Computed values

Crystal, Space group, System, observed, Theory, Remark, Result
Ta2Ru3, I4/mmm, -, -, r2SCAN, -, average volume per atom 16 A^3/atom
lithium nitrate (LiNO3), #167, -, formation enthalpy = -115.47 kcal/mol (298 K), r2SCAN, -, formation energy from the elements -1.0 eV/atom
Na2CeCdO4, P2/m, -, -, r2SCAN, -, n-type DOS effective mass 23 m0; effective density of states at the conduction band edge at room temperature 2.7e+21 cm⁻³; E_CB2 − E_CB1 0.20 eV; m_h* 3.0 m0; density-of-states mass m_d* for holes 9.3 m0; effective density of states at the valence band edge at room temperature 7.1e+20 cm⁻³
RhAuTe2, #166, -, -, r2SCAN+rVV10, -, mean atoms-in-molecules (AIM) basin volume for Au 33.7 Å3; mean atoms-in-molecules (AIM) basin volume for Rh 17.6 Å3; mean atoms-in-molecules (AIM) basin volume for Te 27.4 Å3
PtFe2Cr, #139, -, -, r2SCAN + SOC, -, local orbital moment on Cr for spin quantisation along the c axis 0.030 Bohr magnetons; local orbital moment on Pt for spin quantisation along the c axis 0.063 Bohr magnetons; m_orb(Pt) for M ∥ a 0.055 Bohr magnetons
Rh4CoCa2B4, #69, -, -, r2SCAN, -, interband part of Im ε(ω) at a photon energy of 0.5 eV 16; interband part of Im ε(ω) at a photon energy of 0.75 eV 16; interband part of Im ε(ω) at a photon energy of 1 eV 22; interband part of Im ε(ω) at a photon energy of 1.25 eV 22; interband part of Im ε(ω) at a photon energy of 1.5 eV 29; interband part of Im ε(ω) at a photon energy of 2 eV 20
Sn2ZnY, #129, "neutral zinc-site vacancy, Zn-rich conditions", -, r2SCAN, -, defect formation energy (no ionic relaxation) 0.76 eV
Cs2PaB2O6, #166, -, -, r2SCAN, -, E above hull 8 meV per atom; cohesive energy 6.18 eV/atom; mass density 5.44 g/cm^3; heat of formation with spin-orbit effects included -2.804 eV/atom
V2Se3, #11, "Se–V antisite pair, charge: 0", -, r2SCAN, "ends as another defect, in which an exchanged atom lies far from the site that it was given", energy required to interchange two atoms on nearby lattice sites 6.48 eV
YCd4O(BO3)3, Cm, -, -, PBE, -, formation energy from the elements -2.0 eV/atom
ZrPdF6, #148, -, -, r2SCAN, -, C15 -5.2 GPa
Pt8Y3La, #156, -, -, r2SCAN, -, average volume per atom 19 A^3/atom
Au2YLa, #123, -, -, r2SCAN, -, electronic DOS at the Fermi energy 0.59 per eV per atom
ZrSSe on HfS2, -, -, -, HSE06 with r2SCAN's spin-orbit shift, -, computed band gap of HfS2 2.01 eV; computed band gap of ZrSSe 1.38 eV
HfZrSn2Se4Te4, C2/m, -, -, r2SCAN+D3(BJ), -, mass density 6.505 g/cm^3; average nearest-neighbor distance 2.802 angstrom; lattice parameter a 26.75 angstrom; unit-cell parameter b 3.896 angstrom; lattice parameter c 6.751 angstrom; β angle of the conventional unit cell 104.6 degrees
SrRa2N2, #164, -, -, r2SCAN+rVV10, -, zz component of the Ra electric-field-gradient tensor in its principal axis system 19.6 ×10²¹ V/m²; EFG asymmetry (Ra) 0.00; zz component of the Sr electric-field-gradient tensor in its principal axis system 0.07 ×10²¹ V/m²; EFG asymmetry (Sr) 0.00; Sr NQCC (absolute value) 0.550 MHz; frequency of the uppermost Sr NQR line 0.092 MHz
orthorhombic IrGe(001)/ferroelectric orthorhombic hafnium oxide (100) interface, -, -, -, r2SCAN+rVV10 with HSE06 band edges, this method failed a lab check: a barrier's change between two metals on one substrate, n-type Schottky barrier 1.85 eV; p-type Schottky barrier 4.19 eV
Mn2CuAc3O9, #164, -, -, r2SCAN+U, -, average volume per atom 12 A^3/atom
LaCO, #12, free carriers (electrons), -, HSE06 + SOC, -, max. power factor/τ (T = 300 K) 13 ×10¹⁰ W/(m K² s); max. power factor/τ (T = 600 K) 28 ×10¹⁰ W/(m K² s); max. power factor/τ (T = 900 K) 44 ×10¹⁰ W/(m K² s)
Heusler InPd2Mn, -, -, -, r2SCAN+SOC, -, computed E_gap 0.0 eV
C15 Ir2Sc, #227, -, -, r2SCAN, -, 3d-projected local density of states at the Fermi level per eV per scandium atom 0.48; 5d-projected local density of states at the Fermi level per eV per iridium atom 0.59
CaPb2SbBr2Cl, #123, -, -, PBEsol, -, lowest zone-center optical phonon frequency (negative if imaginary) 23.87 1/cm
Mg2MoO4(SeO3), P21, -, -, r2SCAN shifted to the HSE06 gap, -, "principal index of refraction at λ = 589 nm with vibration direction 44° from c 1.86; n (E ∥ b, λ = 589 nm) 1.89; refractive index for 589 nm light polarised at an angle of 36° to the a-axis 1.90"
c-silicon, -, platinum at a substitutional site adjacent to oxygen in an interstitial position, -, r2SCAN, -, (+/0) charge transition level above the VBM -0.01 eV; (0/-) charge transition level above the VBM 0.71 eV